{"compound": "P–O glass (28.6 at.% P and 71.4 at.% O)", "method": "r2SCAN+rVV10", "remark": "a learned potential made the glass", "amorphous limit of thermal conductivity (Cahill–Pohl) at 300 K [W/m-K]": 0.83, "Cahill–Pohl κ_min(T → ∞) [W/m-K]": 0.90, "longitudinal acoustic velocity [km s⁻¹]": 4.22, "S-wave velocity [km s⁻¹]": 2.50}
{"compound": "amorphous Al76Ba12Sr12 oxynitride with 31% N", "method": "r2SCAN+rVV10", "remark": "a learned potential made the glass", "amorphous limit of thermal conductivity (Cahill–Pohl) at 300 K [W/m-K]": 1.1, "Cahill–Pohl κ_min(T → ∞) [W/m-K]": 1.3, "longitudinal acoustic velocity [km s⁻¹]": 6.52, "S-wave velocity [km s⁻¹]": 3.53}
{"compound": "Si0.77B0.12Zr0.11O1.94 glass", "method": "r2SCAN+rVV10", "remark": "a learned potential made the glass", "amorphous limit of thermal conductivity (Cahill–Pohl) at 300 K [W/m-K]": 0.97, "Cahill–Pohl κ_min(T → ∞) [W/m-K]": 1.1, "longitudinal acoustic velocity [km s⁻¹]": 5.42, "S-wave velocity [km s⁻¹]": 3.14}
{"compound": "Ge0.34As0.21Se0.45 glass", "method": "r2SCAN+rVV10", "remark": "a learned potential made the glass; its conductivities tend to be high", "amorphous limit of thermal conductivity (Cahill–Pohl) at 300 K [W/m-K]": 0.32, "Cahill–Pohl κ_min(T → ∞) [W/m-K]": 0.32, "longitudinal acoustic velocity [km s⁻¹]": 2.55, "S-wave velocity [km s⁻¹]": 1.40}
{"compound": "amorphous Al60Ta40 oxide", "method": "r2SCAN+rVV10", "remark": "a learned potential made the glass", "amorphous limit of thermal conductivity (Cahill–Pohl) at 300 K [W/m-K]": 0.98, "Cahill–Pohl κ_min(T → ∞) [W/m-K]": 1.1, "longitudinal acoustic velocity [km s⁻¹]": 5.11, "S-wave velocity [km s⁻¹]": 2.82}
{"compound": "Ge0.05Te0.8Se0.15 glass", "method": "r2SCAN+rVV10", "remark": "a learned potential made the glass; its conductivities tend to be high", "amorphous limit of thermal conductivity (Cahill–Pohl) at 300 K [W/m-K]": 0.23, "Cahill–Pohl κ_min(T → ∞) [W/m-K]": 0.23, "longitudinal acoustic velocity [km s⁻¹]": 2.15, "S-wave velocity [km s⁻¹]": 1.14}
{"compound": "Ca0.36Al0.33Si0.31O1.475 glass", "method": "r2SCAN+rVV10", "remark": "a learned potential made the glass", "amorphous limit of thermal conductivity (Cahill–Pohl) at 300 K [W/m-K]": 1.1, "Cahill–Pohl κ_min(T → ∞) [W/m-K]": 1.3, "longitudinal acoustic velocity [km s⁻¹]": 6.01, "S-wave velocity [km s⁻¹]": 3.32}
{"compound": "Si-H-C glass (34 at.% H and 10 at.% C, balance Si, ρ = 2.097 g/cm³)", "method": "r2SCAN+rVV10", "remark": "a learned potential made the glass; the alloy has partly unmixed", "amorphous limit of thermal conductivity (Cahill–Pohl) at 300 K [W/m-K]": 1.2, "Cahill–Pohl κ_min(T → ∞) [W/m-K]": 1.5, "longitudinal acoustic velocity [km s⁻¹]": 7.12, "S-wave velocity [km s⁻¹]": 3.98}